crystal & symmetry & method & result \\
\hline
TiRuO$_3$ & R$\bar{3}$m & r2SCAN meta-GGA & unit cell volume (hexagonal axes, 15 atoms) 161.9 Å³; volume per atom 10.80 Å³ \\
Ag$_4$PtCu$_3$ & C2/m & DFT (PBEsol) & unit cell volume (16 atoms) 234.2 Å³ \\
W$_2$Mo$_2$Co & P1 & r2SCAN meta-GGA & unit cell volume 75.27 Å³; number of formula units Z 1 \\
TiSi2O6 & C2 & DFT (PBE) & unit cell volume 276.8 Å³; number of formula units Z 2 \\